Computed values

Compound; Space group; Method; Remark; Result
Sr₄Pd₈In₃Ga; Fmm2, no. 42; r²SCAN; -; "unit cell volume 1499 Å³; number of atoms in the cell 64"
NaGaSn; P6₃/mmc, no. 194; LDA; -; unit cell volume (Z = 2) 153.8 Å³
V; Pm-3n; MEAM (force field); -; unit cell volume (8 atoms) 109.3 Å³
NaInBr₄; P3m1, no. 156; LDA; -; "unit cell volume 154.3 Å³; number of formula units Z 1"
selenium(IV) oxide (SeO₂); P2₁2₁2₁, no. 19; CHGNet 0.3.0+D3(BJ) (machine-learned potential); -; "unit cell volume 175.3 Å³; number of atoms in the cell 12"
Cd₂MnSeTe₂; Imm2, no. 44; GGA-PBEsol; -; "unit cell volume 368.4 Å³; number of atoms in the cell 12"
PdPtF₈; Imm2, no. 44; SCAN+rVV10; -; "unit cell volume 245.0 Å³; number of formula units Z 2"
Cu₂Ga₂Te₃Se; C2, no. 5; r²SCAN; -; "unit cell volume 413.9 Å³; number of formula units Z 2"
Mn₂PBr; R-3m, no. 166; SevenNet-0 (machine-learned potential); not the ground state; "unit cell volume (hexagonal axes) 233.1 Å³; number of formula units Z 3; volume per atom 19.43 Å³"
Hf3ZrSe8; P-42m; r²SCAN; -; "unit cell volume 284.3 Å³; number of formula units Z 1"
AsTe₂O₆F; Pmn2₁, no. 31; r2SCAN+D4; -; unit cell volume (20 atoms) 306.4 Å³
chalcopyrite magnesium silicon nitride; -; r²SCAN; -; "unit cell volume 169.0 Å³; number of formula units Z 4"
AuGaO₂; R3m, no. 160; rev-vdW-DF2; -; "unit cell volume (hexagonal axes) 162.8 Å³; number of atoms in the cell 12"
BaPtO3; P6322; MACE-MPA-0 (machine-learned potential); -; unit cell volume (Z = 2) 180.0 Å³
VTaGe₄; C2/m, no. 12; r2SCAN+SOC; -; unit cell volume (12 atoms) 183.9 Å³
ScTiNi₂; P4/mmm, no. 123; r²SCAN; -; unit cell volume (4 atoms) 58.29 Å³
WC-type vanadium mononitride; -; GGA-PBEsol; -; "unit cell volume (2 atoms) 16.85 Å³; volume per atom 8.426 Å³"
Zn₄SeTe₃; Cmmm, no. 65; SCAN+rVV10; -; "unit cell volume 347.9 Å³; number of formula units Z 2"
Ta₂VO₆; P-31m, no. 162; r2SCAN+U; -; unit cell volume (Z = 1) 106.1 Å³
ZnCdGe₂As₄; P1, no. 1; r²SCAN; -; "unit cell volume 572.7 Å³; number of formula units Z 3"
Bi₂SiS₅; C2/c, no. 15; r2SCAN+rVV10; -; unit cell volume (Z = 8) 1581 Å³
Cu₂SiS₃; Cmc2₁, no. 36; r²SCAN; -; "unit cell volume 418.8 Å³; number of formula units Z 4; volume per atom 17.45 Å³"
Ru₃CoCu₆Al₂; Cm, no. 8; GGA-PBEsol; -; "unit cell volume (Z = 2) 293.6 Å³; volume per atom 12.23 Å³"
Sr₅Sn₂; C2/c, no. 15; GGA-PBEsol; -; unit cell volume (Z = 4) 1139 Å³
CaAuSi₂; P2₁/m, no. 11; r²SCAN; -; "unit cell volume 156.6 Å³; number of atoms in the cell 8; volume per atom 19.58 Å³"
YCu₂Sn; P6₃/mmc, no. 194; r²SCAN; -; unit cell volume (Z = 2) 148.6 Å³
TiSn₂Si₃O₁₂; P2, no. 3; PET-MAD-S 1.6 (machine-learned potential); -; "unit cell volume 274.1 Å³; number of formula units Z 1"
LaGaSe₂; Pmn2₁, no. 31; HISS; -; unit cell volume (Z = 2) 199.1 Å³
PmInTe2; R-3m; r²SCAN; -; "unit cell volume (hexagonal axes) 425.0 Å³; number of formula units Z 3"
Ta3Ni; Pm-3n; EAM (force field); -; unit cell volume (8 atoms) 132.3 Å³
Mg2Ti3Fe2; I4/mmm; r²SCAN; -; unit cell volume (Z = 2) 233.4 Å³
K2Mg(CO3)2; R-3m; vdW-DF2; -; "unit cell volume (hexagonal axes, Z = 3) 416.5 Å³; volume per atom 12.62 Å³"